| compound | symmetry | functional | remark | result |
|---|---|---|---|---|
| Ag₂Se (silver selenide) | Cmce | r2SCAN | doubtful: it relaxed to a cell whose proportions differ from the given one's by over 8% | unit-cell volume (12 atoms) 248.9 Å³ |
| PbTaNbO₆ | P1 | SevenNet-l3i5 (machine-learned potential) | - | unit-cell volume (Z = 1) 138.6 Å³ |